Computed values

HfNa₂O₇Si₂ (space group No. 2), F(O), 2i site at (0.39, 0.37, 0.66), under the growth conditions most favorable for the defect / r²SCAN with HSE06 band edges / formation energy with the Fermi level at midgap 0.08 eV
K2ThSeS2 (space group C2/m), Se on S's site, in the growth that favours it most / r²SCAN+rVV10 with HSE06 band edges / formation energy with the Fermi level at midgap 0.02 eV
BBiO₃ (space group No. 14), Hᵢ, at the chemical potential limit most favorable to the defect / r²SCAN with HSE06 band edges / formation energy with the Fermi level at midgap 0.99 eV
Te₃Y₂ (space group No. 166), O(Te), growth environment most conducive to this defect, lattice site 6c (0, 0, 0.22) / r²SCAN+rVV10 with HSE06 band edges / formation energy with the Fermi level at midgap 0.90 eV
scrutinyite-type O₂Sn, Oᵢ, at the chemical potential limit most favorable to the defect / r²SCAN with HSE06 band edges / formation energy with the Fermi level at midgap 4.01 eV
BaGe2As2 (space group P42mc), S on As's site, in the growth that favours it most / r²SCAN+rVV10 with HSE06 band edges / formation energy with the Fermi level at midgap 1.36 eV
As₂O₆Pb (space group No. 162), N(O), at the chemical potential limit most favorable to the defect / r²SCAN with HSE06 band edges / formation energy with the Fermi level at midgap 3.13 eV
wurtzite SZn, F(S), at the chemical potential limit most favorable to the defect / r²SCAN with HSE06 band edges (remark: further charges may be stable) / formation energy with the Fermi level at midgap 1.05 eV
AgCu₂PSe₄ (space group No. 121), Zn(Cu), at the chemical potential limit most favorable to the defect / r²SCAN with HSE06 band edges (remark: further charges may be stable) / formation energy with the Fermi level at midgap 0.84 eV
AsRh₂SbTi₂ (space group No. 6), V(As), Wyckoff position 1b at (0.62, 0.5, 0.37), most favourable chemical potential limit for the defect / r²SCAN with HSE06 band edges (remark: further charges may be stable) / formation energy with the Fermi level at midgap 3.50 eV
O₆Sr₃W (space group No. 148), N(O), 18f (0.03, 0.17, 0.9), growth conditions giving the lowest defect formation energy / r²SCAN with HSE06 band edges (remark: further charges may be stable) / formation energy with the Fermi level at midgap 1.92 eV
thoreaulite (O₆SnTa₂), F(O), 8f (0.07, 0.08, 0.59), growth conditions giving the lowest defect formation energy / r²SCAN with HSE06 band edges (remark: further charges may be stable) / formation energy with the Fermi level at midgap 0.34 eV
CdCsSe₃Y (space group No. 63), Cd(Y), at the chemical potential limit most favorable to the defect / r²SCAN+rVV10 with HSE06 band edges / formation energy with the Fermi level at midgap 0.10 eV
SrCa3Te4 (space group Cmmm), Li on Sr's site, in the growth that favours it most / r²SCAN+rVV10 with HSE06 band edges (remark: further charges may be stable) / formation energy with the Fermi level at midgap 0.05 eV
Al₆Ge₅ (space group No. 167), Ga(Ge), Wyckoff site 18e at 0.35, 0, 0.25, growth conditions giving the lowest defect formation energy / r²SCAN with HSE06 band edges / formation energy with the Fermi level at midgap 0.22 eV
La3BiO6 (space group R-3), La vacancy, in the growth that favours it most / r²SCAN with HSE06 band edges (remark: further charges may be stable) / formation energy with the Fermi level at midgap -1.65 eV